Computed values

Q: What does DFT-HSE06 give for C4H16B5NO11 [#1]?
A: The theoretical minimum direct band gap is 7.26 eV and the theoretical energy gap including spin-orbit interaction is 7.26 eV.

Q: What does DFT-r2SCAN give for BaMg2(PO4)2 [#148]?
A: The average QTAIM atomic volume of Ba is 24.4 Å^3, the average QTAIM atomic volume of Mg is 4.5 Å^3, the average QTAIM atomic volume of P is 2.8 Å^3 and the average QTAIM atomic volume of O is 14.8 Å^3.